DFT results

At the HSE level, Ba2MnO3 in C2/c shows a formation energy per atom of -2.4 eV atom⁻¹.

At the HSE06+D3 level, TaMo2TcS8 in Cmcm shows a formation energy per atom of -1.0 eV atom⁻¹.

At the r²SCAN level, LaNiC2 in Amm2 shows a formation energy per atom of -0.3 eV atom⁻¹.

According to HSE06+D3, ZrSe2 in P-3m1 has a formation energy per atom of -1.5 eV atom⁻¹.

According to rVV10, Bi2CF2 in P-3m1 has a formation energy per atom of -0.7 eV atom⁻¹.

At the DFT-LDA level, ScGa5N6 in P-4m2 (remark: doubtful: it includes the strain energy of another functional's geometry) shows a formation energy per atom of -1.1 eV atom⁻¹.

According to HSE, W3Ir in Pm-3n has a formation energy per atom of 0.0 eV atom⁻¹.

At the SevenNet-l3i5 (machine-learned potential) level, K5AuO2S in P4/mmm shows a formation energy per atom of -1.1 eV atom⁻¹.